{"compound": "GaAl2As3", "space_group": "I-4m2", "system": "-2.4% biaxial strain in the (110) plane", "method": "HSE12", "theoretical band gap [eV]": 2.07}
{"compound": "Rb2NiMnS4", "space_group": "Fddd", "method": "r²SCAN+rVV10", "theoretical band gap [eV]": 0.00}
{"compound": "C14H12Ag2N8S2", "space_group": "Aea2", "method": "HSE06", "theoretical band gap [eV]": 2.55}
{"compound": "CrAsSe", "space_group": "Pca21", "method": "HSE06", "theoretical band gap [eV]": 1.49}
{"compound": "Ag5Sn", "space_group": "C2", "method": "WC", "theoretical band gap [eV]": 0.00}
{"compound": "Si2GeSn", "space_group": "Cm", "system": "-1.5% uniaxial strain along [010], other dimensions held", "method": "HSE12s", "theoretical band gap [eV]": 0.37}
{"compound": "cubic boron monoarsenide", "space_group": "F-43m", "experiment": "band gap 1.82 eV (zincblende)", "method": "HSEsol", "theoretical band gap [eV]": 1.75}
{"compound": "Ba2CaSnSe4", "space_group": "P2/m", "method": "PBEsol+D3(BJ)", "theoretical band gap [eV]": 1.49}
{"compound": "V2OCl4", "space_group": "P-1", "method": "HSE06+D3", "theoretical band gap [eV]": 2.49}
{"compound": "MgV2O6 (magnesium metavanadate)", "space_group": "C2/c", "method": "HSE06", "theoretical band gap [eV]": 4.60}
{"compound": "CoCrTe6", "space_group": "R-3", "method": "HSE06", "theoretical band gap [eV]": 0.00}
{"compound": "C28H30N4O2S2", "space_group": "P-1", "method": "HSE06", "theoretical band gap [eV]": 1.46}
{"compound": "HfAu8Zn2", "space_group": "C2/m", "method": "HSE06", "theoretical band gap [eV]": 0.00}
{"compound": "CsKSnSeS2", "space_group": "C2/m", "method": "HSE06", "theoretical band gap [eV]": 3.04}
{"compound": "Y2Sc2Te3Se2S2", "space_group": "P-1", "method": "HSE06", "theoretical band gap [eV]": 0.74}
{"compound": "Ba2Zn3Al4Ge", "space_group": "P-4m2", "method": "r²SCAN", "theoretical band gap [eV]": 0.00}
{"compound": "litharge (lead monoxide)", "system": "-1% uniaxial strain along [100]", "experiment": "unstrained PbO (α, P4/nmm): band gap 1.96 eV (direct)", "method": "HSE06", "theoretical band gap [eV]": 1.88}
{"compound": "In4Al3NAs6", "space_group": "R3m", "system": "+4.5% biaxial strain in the (0001) plane", "method": "GAM", "theoretical band gap [eV]": 0.00}
{"compound": "TiRuAl2", "space_group": "F-43m", "system": "+0.75% biaxial strain in the (111) plane", "method": "GLLB-SC", "theoretical band gap [eV]": 0.90}
{"compound": "Zr2Nb2CN3", "space_group": "P4mm", "method": "HSEsol", "theoretical band gap [eV]": 0.00}
{"compound": "(SF3)(BF4) (trifluorosulfonium tetrafluoroborate)", "space_group": "P213", "method": "HSE06", "theoretical band gap [eV]": 7.47}
{"compound": "Al8O5(BO4)(BO3)3", "space_group": "C2/m", "method": "HSE06", "theoretical band gap [eV]": 6.19}
{"compound": "SrCeAs2", "space_group": "P63/mmc", "method": "HSE06", "theoretical band gap [eV]": 1.12}
{"compound": "MgSnO3 (magnesium metastannate)", "space_group": "Pnma", "system": "on the lattice of CdSnO3", "experiment": "MgSnO3 (phase not stated): optical gap 3.38 eV (film, direct allowed, spray-deposited from 1:1 Mg:Sn solution, annealed at 500 C, Tauc plot)", "method": "HSE06", "theoretical band gap [eV]": 3.14}